First-principles data

Sr2Bi2Te5 (space group P-3m1) / r2SCAN+rVV10 / mean electron effective mass 0.26 electron masses
CaSc2Se4 (space group Cmcm) / r²SCAN / mean electron effective mass 0.64 electron masses
K2NaMnO4 (space group Fddd) / r2SCAN+U / mean electron effective mass 17.00 electron masses
CsNO3-II / r²SCAN / mean electron effective mass 9.90 electron masses
Rh2SeSBr2 (space group Cm) / r2SCAN+rVV10 / mean electron effective mass 0.50 electron masses
K3Mg2F7 (space group I4/mmm), under biaxial strain of -2% in the (001) plane / r²SCAN / mean electron effective mass 0.62 electron masses
NaVBr4 (space group P-1) / r2SCAN+U+rVV10 / mean electron effective mass 7.70 electron masses
CuAg3Al4O8 (space group R-3m) / PBEsol / mean electron effective mass 0.54 electron masses
C22H10Cl4N2 (space group P-1), P = 4 GPa / PBEsol+D3(BJ) / mean electron effective mass 1.27 electron masses
Ca2YPaN4 (space group P2/m) / r²SCAN / mean electron effective mass 0.55 electron masses
ScAgSSe (space group R-3m) / HSE06 (remark: doubtful) / mean electron effective mass 0.82 electron masses
K4Sr4AsPBi2 (space group I4mm) / HSEsol / mean electron effective mass 0.20 electron masses